Task: estimate the r2SCAN with HSE06 band edges result for amorphous Al<sub>2</sub>O<sub>3</sub> with a Ca overlayer (remark: a learned potential made the glass; doubtful).
Answer: p-type barrier height 5.105 eV

Q: What does r2SCAN with HSE06 band edges give for amorphous HfO<sub>2</sub> with a MnW overlayer (remark: a learned potential made the glass; doubtful)?
A: The p-type barrier height is 3.911 eV.

Task: estimate the r2SCAN with HSE06 band edges result for Bi in contact with Cd<sub>2</sub>SeTe(001) (remark: this method failed a lab check: a barrier's change between two contacts on one III–V crystal; this method failed a lab check: a barrier's change between two nitrides or other such compounds on Si or Ge).
Answer: p-type barrier height 0.69 eV

Q: What does r2SCAN with HSE06 band edges give for amorphous Al<sub>2</sub>O<sub>3</sub> with a crystalline Os<sub>3</sub>Pd overlayer, with 2 interfacial O atoms per nm² (remark: a learned potential made the glass; doubtful)?
A: The p-type barrier height is 3.534 eV.

Task: estimate the r2SCAN with HSE06 band edges result for W3Si on amorphous HfO2 (remark: a learned potential made the glass; doubtful).
Answer: p-type barrier height 3.835 eV

Task: estimate the r2SCAN with hybrid band edges result for amorphous Nb0.9B0.1O1.75N0.44 on GaN (remark: a learned potential made the glass).
Answer: ΔE<sub>v</sub> (barrier for holes) 0.201 eV

Q: What does r2SCAN with HSE06 band edges give for largely disordered La on amorphous ZrO2 with 4.5 O/nm² between them (remark: a learned potential made the glass; doubtful)?
A: The p-type barrier height is 4.391 eV.

Q: What does r2SCAN with HSE06 band edges give for amorphous Al<sub>2</sub>O<sub>3</sub> with a GaV overlayer (remark: a learned potential made the glass; doubtful)?
A: The p-type barrier height is 4.16 eV.

Task: estimate the r2SCAN with HSE06 band edges result for amorphous HfSiO<sub>4</sub> with a MoRu overlayer (remark: a learned potential made the glass; doubtful).
Answer: p-type barrier height 4.463 eV

Q: What does r2SCAN with HSE06 band edges give for amorphous HfO<sub>2</sub> with a HfRe overlayer (remark: a learned potential made the glass; doubtful)?
A: The p-type barrier height is 4.31 eV.

Task: estimate the r2SCAN with HSE06 band edges result for crystalline Ni3Al on amorphous HfO2 (remark: a learned potential made the glass; doubtful).
Answer: p-type barrier height 3.685 eV

Q: What does r2SCAN with HSE06 band edges give for amorphous SiO<sub>2</sub> with a Sr<sub>3</sub>Be overlayer (remark: a learned potential made the glass; doubtful)?
A: The p-type barrier height is 6.339 eV.

Task: estimate the r2SCAN with HSE06 band edges result for amorphous HfSiO<sub>4</sub> with a Tc<sub>3</sub>Zr overlayer (remark: a learned potential made the glass; doubtful).
Answer: p-type barrier height 4.544 eV

Q: What does r2SCAN+rVV10 with HSE06 band edges give for monolayer BiOCl on Ta(110) (remark: this method failed a lab check: a barrier's change between two contacts, against spectra)?
A: The p-type barrier height is 3.97 eV.

Q: What does r2SCAN with HSE06 band edges give for amorphous ZrO<sub>2</sub> with a Ta<sub>3</sub>W overlayer (remark: a learned potential made the glass; doubtful)?
A: The p-type barrier height is 4.00 eV.

Task: estimate the r2SCAN with HSE06 band edges result for amorphous ZrO<sub>2</sub> with a CdTl overlayer (remark: a learned potential made the glass; doubtful).
Answer: p-type barrier height 3.948 eV

Q: What does r2SCAN with HSE06 band edges give for amorphous SiO<sub>2</sub> with a Zr<sub>3</sub>Ni overlayer (remark: a learned potential made the glass; doubtful)?
A: The p-type barrier height is 5.75 eV.

Q: What does r2SCAN+rVV10 with HSE06 band edges give for a TiSe<sub>2</sub>(0001) contact on PbF<sub>2</sub>(111) (remark: this method failed a lab check: a barrier's change between two metals on one substrate)?
A: The p-type barrier height is 1.86 eV.

Q: What does r2SCAN+rVV10 with HSE06 band edges give for a TiTe<sub>2</sub> contact to BiOBr monolayer (remark: this method failed a lab check: a barrier's change between two contacts, against spectra)?
A: The p-type barrier height is 2.967 eV.

Task: estimate the r2SCAN with HSE06 band edges result for amorphous ZrO<sub>2</sub> with a crystalline Nb<sub>3</sub>Cd overlayer, with 4.5 interfacial O atoms per nm² (remark: a learned potential made the glass; doubtful).
Answer: p-type barrier height 4.105 eV

Q: What does r2SCAN with hybrid band edges give for amorphous Zr<sub>0.7</sub>Si<sub>0.3</sub>O<sub>2</sub> on top of GaN (remark: a learned potential made the glass)?
A: The ΔE<sub>v</sub> (barrier for holes) is 1.107 eV.

Q: What does r2SCAN+rVV10 with HSE06 band edges give for a HfGe<sub>2</sub>(010) contact on Bi<sub>2</sub>GeO<sub>5</sub>(100) (remark: this method failed a lab check: a barrier's change between two metals on one substrate)?
A: The p-type barrier height is 2.75 eV.

Task: estimate the r2SCAN with HSE06 band edges result for amorphous HfO<sub>2</sub> with a Ti<sub>3</sub>Ir overlayer (remark: a learned potential made the glass; doubtful).
Answer: p-type barrier height 4.33 eV

Task: estimate the r2SCAN with HSE06 band edges result for amorphous ZrO<sub>2</sub> with a Pt<sub>3</sub>Pd overlayer (remark: a learned potential made the glass; doubtful).
Answer: p-type barrier height 2.81 eV